Computed values

At the HSE06 hybrid DFT level, Sr$_2$Pt$_2$O$_7$ in Fd$\bar{3}$m shows a largest magnitude of the magnetisation integrated over one O-centred atomic sphere of 0.44 μ_B and a largest magnitude of the magnetisation integrated over one Pt-centred atomic sphere of 0.29 μ_B.
At the HSE06 hybrid DFT level, CdNi2F6 in P42/mnm shows a largest magnitude of the magnetisation integrated over one Ni-centred atomic sphere of 1.76 μ_B.
According to HSE06 hybrid DFT, YbIn$_2$O(BO$_3$)$_2$ in C2 has a largest magnitude of the magnetisation integrated over one Yb-centred atomic sphere of 0.39 μ_B.
At the HSE06 hybrid DFT level, Sr$_3$FeScO$_6$ in R$\bar{3}$c shows a largest magnitude of the magnetisation integrated over one Fe-centred atomic sphere of 4.00 μ_B and a largest magnitude of the magnetisation integrated over one O-centred atomic sphere of 0.11 μ_B.
According to HSE06 hybrid DFT, Mn$_2$Nb$_3$VO$_{12}$ in Pc has a largest magnitude of the magnetisation integrated over one Mn-centred atomic sphere of 4.20 μ_B and a largest magnitude of the magnetisation integrated over one V-centred atomic sphere of 0.14 μ_B.
At the HSE06 hybrid DFT level, In$_2$ZrF$_{11}$ in Ibam shows a largest magnitude of the magnetisation integrated over one F-centred atomic sphere of 0.65 μ_B.
According to HSE06 hybrid DFT, MoTe$_3$ in P2$_1$/c has a largest magnitude of the magnetisation integrated over one Mo-centred atomic sphere of 0.94 μ_B.
At the HSE06 hybrid DFT level, Ag$_2$NiVSe$_4$ in P$\bar{4}$2m shows a largest magnitude of the magnetisation integrated over one Ni-centred atomic sphere of 1.08 μ_B and a largest magnitude of the magnetisation integrated over one V-centred atomic sphere of 0.92 μ_B.
At the HSE06 hybrid DFT level, Sr$_2$SnIrO$_6$ in P2$_1$/c shows a largest magnitude of the magnetisation integrated over one Ir-centred atomic sphere of 0.51 μ_B.
At the HSE06 hybrid DFT level, Rb2CoNpO6 in I4/mmm shows a largest magnitude of the magnetisation integrated over one Co-centred atomic sphere of 1.72 μ_B.
At the HSE06 hybrid DFT level, Rb$_2$TlCrBr$_6$ in P2$_1$/c shows a largest magnitude of the magnetisation integrated over one Cr-centred atomic sphere of 2.96 μ_B.
At the HSE06 hybrid DFT level, MgGaTiO$_4$ in P4$_1$22 shows a largest magnitude of the magnetisation integrated over one Ti-centred atomic sphere of 0.68 μ_B.